crystal, space group, theory, result
Ta2CS2, R3m, r²SCAN+rVV10, "unit cell volume (hexagonal axes, Z = 3) 247.0 Å³"
CoNi3Cu2Sn6, P-3m1, SevenNet-l3i5 (machine-learned potential), unit cell volume 213.5 Å³; number of formula units Z 1
YTiGe, P4/nmm, PET-OMAD-S (machine-learned potential), unit cell volume 122.0 Å³; number of formula units Z 2
pilsenite (Bi4Te3), R-3m, DFT (PBEsol), unit cell volume (hexagonal axes) 703.9 Å³; number of atoms in the cell 21
BaHfS3, R-3, DFT (PBEsol), unit cell volume (hexagonal axes) 768.2 Å³; number of atoms in the cell 30
YbVO4, I4_1/amd, BLYP, unit cell volume 330.7 Å³; number of atoms in the cell 24; volume per atom 13.78 Å³
Ag8As, I4/mmm, DFT (r2SCAN), unit cell volume (18 atoms) 314.3 Å³; volume per atom 17.46 Å³
MgCd2S3, P-3m1, hybrid DFT (HSE06), unit cell volume 116.4 Å³; number of atoms in the cell 6